Simulation summary

HSE06 hybrid DFT predicts that orthorhombic FGaO (Pmmn) has a calculated band gap of 5.1 eV.
r²SCAN+rVV10 gives PdSi4O9N2 (P-1) a ΔEf of -2.2 eV atom⁻¹.
Boltzmann equation in r²SCAN+rVV10, with Ge's mass set to 145 predicts that monoclinic Ge3Te4 (C2/m) (temperature: 300, mass of: Ge, mass: 145.0) has a mean phonon Γ/ω at 300 K (r2SCAN BTE, atomic mass of one species altered) of 3.29 %, a share of κ_lat due to interband phonon tunnelling at 300 K (r2SCAN, Boltzmann equation, mass substitution on one element) of 5.61 %, a four-phonon contribution to the total scattering rate of heat-carrying phonons at 300 K with one element's mass modified (BTE, r2SCAN) of 11.3 % and a Λ50 at 300 K (phonon BTE, r2SCAN, mass of one element changed) of 19.4 nm.
r²SCAN + spin-orbit coupling gives electrons in TaO2 (I41/a) (remark: The undoped crystal's own electrons and holes change the coefficient by 10 μV/K or more up to 10¹⁹ per cm³ at 600 K and up to 10²⁰ at 900 K, and the second set's often at heavier doping and lower temperature too. Those values hang on the gap, and on giving electrons and holes the same relaxation time. r2SCAN usually makes a gap too narrow. HSE06 gives these bands a gap of 1.32 eV) a Seebeck coefficient at 900 K and a carrier concentration of 1e+18 cm⁻³ of -225 μV/K, a Seebeck coefficient at 900 K and a carrier concentration of 1e+19 cm⁻³ of -280 μV/K, a Seebeck coefficient at 900 K and a carrier concentration of 1e+20 cm⁻³ of -387 μV/K and a Seebeck coefficient at 900 K and a carrier concentration of 1e+21 cm⁻³ of -220 μV/K.
r2SCAN meta-GGA gives tetragonal AuNb5Pt4 (P4/mmm) a n(Nb 4d) per atom summed over filled states of 4.2, an occupied Nb 4d band center relative to the Fermi level of -2.53 eV, a n(Pt 5d) per atom summed over filled states of 8.8, an occupied Pt 5d band center relative to the Fermi level of -4.21 eV, a n(Au 5d) per atom summed over filled states of 9.5 and an occupied Au 5d band center relative to the Fermi level of -5.40 eV.
r2SCAN meta-GGA gives tetragonal SnVZr (I4/mmm) (remark: The state that began with all its spins parallel has lost its moments, and lies 192 meV per spin above this order in r2SCAN, which is far less than parallel spins do in the model. So its spins don't follow the model, and none of these values can be relied on) a Néel point of 745 K, a mean-field estimate of the ordering temperature of 1440 K, a paramagnetic Curie–Weiss temperature of -1950 K, a spin-wave bandwidth of 437 meV and a maximum spin-wave velocity of 130 km s⁻¹.
r2SCAN meta-GGA gives tetragonal As4Ca2Pt3Rh (P-4m2) a calculated density of 9.37 g/cm3.
r2SCAN meta-GGA gives triclinic MoTi5 (P-1) a C11 of 212 GPa, a C12 of 70.8 GPa, a C13 of 84.8 GPa, a C22 of 203 GPa, a C23 of 115 GPa and a C33 of 190 GPa.
HSE06 hybrid DFT gives monoclinic FeO8P2W (P21/m) a calculated band gap of 1.6 eV.
MACE-MPA-0 (machine-learned potential) predicts that TaFe4Pd (F-43m) has a min. optical phonon freq. at Γ (imag. as negative) of 122.2 1/cm.
r²SCAN+rVV10 predicts that monoclinic C18H14ClF3O2 (P21) has an effective mass of holes in the b direction of 5.7 mₑ and a hole effective mass along a direction 25° from [101] of 34 mₑ.
r²SCAN + spin-orbit coupling predicts that orthorhombic CoCrTi (Imma) has an orbital magnetic moment of chromium with spins along c of -0.013 μB and an orbital magnetic moment of cobalt with spins along c of 0.038 μB.